Computed values

Task: estimate the r²SCAN result for Nb6W2Mo (space group C2/m, #12).
Answer: hull distance 27 meV/atom, atomization energy per atom 6.72 eV/atom, total density of states (TDOS) at E_F 0.95 per eV per atom, unenhanced Sommerfeld coefficient γ 20.07 mJ/(mol K²), mass density 10.99 g/cm^3 and energy of formation including the spin-orbit interaction -0.026 eV/atom